Computed values

crystal; symmetry; case; theory; remark; result
Zr3Ge; P42/n; -; r²SCAN, harmonic; -; "ratio of the frequencies just above and just below the lowest phonon gap in r2SCAN (1 for a gapless spectrum) 1; zero-point energy (r2SCAN) 28.6 meV/atom; vibrational contribution to the entropy at 298 K using the r²SCAN functional 138.0 J/(mol K)"
Sr₂ZnSn₃; Cm, no. 8; -; r2SCAN; -; "E_above_hull 50 meV/atom; E_coh per atom 3.04 eV atom⁻¹; density of states at the Fermi energy 0.27 per eV per atom; band-structure Sommerfeld coefficient γ_band 3.78 mJ/(mol K²); density 5.41 g cm⁻³; spin-orbit-corrected formation energy per atom -0.563 eV atom⁻¹"
germanium-selenium-sulfur glass (6 at.% Ge, 37 at.% Se and 57 at.% S); -; -; r²SCAN+rVV10; a learned potential made the glass; "phonon entropy at 300 K 4.45 k_B per atom; zero point energy E_ZP 35.9 meV/atom"
Sc₂TiIn; Ama2, no. 40; -; r2SCAN; -; "E_above_hull 55 meV/atom; E_coh per atom 4.09 eV atom⁻¹; density of states at the Fermi energy 0.72 per eV per atom; band-structure Sommerfeld coefficient γ_band 6.80 mJ/(mol K²); density 4.86 g cm⁻³"
RbLiTlSe2; C2/m; -; r²SCAN+rVV10; -; "E_above_hull 81 meV/atom; E_coh per atom 2.99 eV atom⁻¹; density of states at the Fermi energy 0.10 per eV per atom; band-structure Sommerfeld coefficient γ_band 1.15 mJ/(mol K²); density 4.82 g cm⁻³; spin-orbit-corrected formation energy per atom -0.938 eV atom⁻¹"
MoReTe₄; P6̄m2, no. 187; -; PBEsol+DMFT; -; Sommerfeld constant 9.402 mJ/(mol K²)
Ba₂Mo₁₅Se₁₉; R3̄c, no. 167; -; r2SCAN; -; "E_above_hull 0.0 meV/atom; E_coh per atom 4.63 eV atom⁻¹; density of states at the Fermi energy 0.52 per eV per atom; band-structure Sommerfeld coefficient γ_band 44.3 mJ/(mol K²); density 6.48 g cm⁻³"
V₆Al₂C; Immm, no. 71; -; r2SCAN; -; "E_above_hull 90 meV/atom; E_coh per atom 5.07 eV atom⁻¹; density of states at the Fermi energy 0.40 per eV per atom; band-structure Sommerfeld coefficient γ_band 8.46 mJ/(mol K²); density 5.28 g cm⁻³"
Sr₃Cu₂Zn₉; Immm, no. 71; -; r2SCAN; -; "E_above_hull 45 meV/atom; E_coh per atom 2.08 eV atom⁻¹; density of states at the Fermi energy 0.46 per eV per atom; band-structure Sommerfeld coefficient γ_band 15.1 mJ/(mol K²); density 5.76 g cm⁻³"
RuAu₃; P6̄m2, no. 187; -; PBEsol+DMFT; -; Sommerfeld constant 21.492 mJ/(mol K²)
TmPdAs; Pnma, no. 62; -; r2SCAN; -; "E_above_hull 8 meV/atom; density of states at the Fermi energy 0.015 per eV per atom; band-structure Sommerfeld coefficient γ_band 0.09 mJ/(mol K²); density 10.46 g cm⁻³"
ZrRu₂; P6₃/mmc, no. 194; -; r2SCAN; -; "E_above_hull 80 meV/atom; E_coh per atom 6.49 eV atom⁻¹; density of states at the Fermi energy 0.96 per eV per atom; band-structure Sommerfeld coefficient γ_band 6.75 mJ/(mol K²); density 9.93 g cm⁻³"
TlAg₂PdBr₈; P2/m, no. 10; -; r²SCAN+rVV10; -; "E_above_hull 38 meV/atom; E_coh per atom 2.51 eV atom⁻¹; density of states at the Fermi energy 0.23 per eV per atom; band-structure Sommerfeld coefficient γ_band 6.4 mJ/(mol K²); density 5.88 g cm⁻³; spin-orbit-corrected formation energy per atom -0.421 eV atom⁻¹"
YAgSeS; P2₁, no. 4; -; r2SCAN; -; "heat capacity at constant volume (50 K) 38.8 J/(mol K); heat capacity at constant volume (100 K) 70.0 J/(mol K); heat capacity at constant volume (200 K) 90.0 J/(mol K); heat capacity at constant volume (298 K) 95.2 J/(mol K); heat capacity at constant volume (600 K) 98.4 J/(mol K); heat capacity at constant volume (1000 K) 99.2 J/(mol K)"
Co₃CuAl₄; P2/m, no. 10; +1.2% uniaxial strain along [001]; PBEsol+DMFT; -; Sommerfeld constant 15.104 mJ/(mol K²)
stoichiometric Ag₅Zn₈; -; -; r2SCAN; -; "relative volume change upon formation from the pure elements -0.829 %; enthalpy of formation -44.6 kJ/mol; energy above the convex hull of competing phases -14 kJ/mol; modulus of elasticity in tension 151 GPa; inverse volume compressibility 104 GPa; modulus of rigidity 60 GPa"
Hf₂VTe₆; C2/m, no. 12; -; PBEsol+DMFT; -; Sommerfeld constant 54.594 mJ/(mol K²)
SrFeSn₃; I4mm, no. 107; -; PBEsol+DMFT; -; Sommerfeld constant 29.810 mJ/(mol K²)
Ti₅Al₂C₃ MAX phase; -; -; r2SCAN; -; "heat capacity at constant volume (50 K) 12 J/(mol K); heat capacity at constant volume (100 K) 65 J/(mol K); heat capacity at constant volume (200 K) 147 J/(mol K); heat capacity at constant volume (298 K) 188 J/(mol K); heat capacity at constant volume (600 K) 231 J/(mol K); heat capacity at constant volume (1000 K) 242 J/(mol K)"
Sc₄BiSbSe₂; P2/m, no. 10; -; r2SCAN; -; "E_above_hull 47 meV/atom; E_coh per atom 4.62 eV atom⁻¹; density of states at the Fermi energy 0.50 per eV per atom; band-structure Sommerfeld coefficient γ_band 9.44 mJ/(mol K²); density 5.98 g cm⁻³; spin-orbit-corrected formation energy per atom -1.365 eV atom⁻¹"
HfMo₄Se₁₀; P3̄m1, no. 164; -; PBEsol+DMFT; -; Sommerfeld constant 14.85 mJ/(mol K²)
Li₂SnTeO₆; Pnn2, no. 34; -; r2SCAN; -; "vibrational contribution to the entropy at 50 K 8 J/(mol K); vibrational contribution to the entropy at 100 K 35 J/(mol K); vibrational contribution to the entropy at 200 K 105 J/(mol K); vibrational contribution to the entropy at 298 K 169 J/(mol K); vibrational contribution to the entropy at 600 K 315 J/(mol K); vibrational contribution to the entropy at 1000 K 436 J/(mol K)"
SrBi₂O₆; P6₃/mcm, no. 193; -; r2SCAN; -; "heat capacity at constant volume (50 K) 41.4 J/(mol K); heat capacity at constant volume (100 K) 86.4 J/(mol K); heat capacity at constant volume (200 K) 146.7 J/(mol K); heat capacity at constant volume (298 K) 179.1 J/(mol K); heat capacity at constant volume (600 K) 211.5 J/(mol K); heat capacity at constant volume (1000 K) 219.6 J/(mol K)"
ordered Mo₀.₅W₀.₅Ni₄; P2/m, no. 10; -; PBEsol+DMFT; -; Sommerfeld constant 57.55 mJ/(mol K²)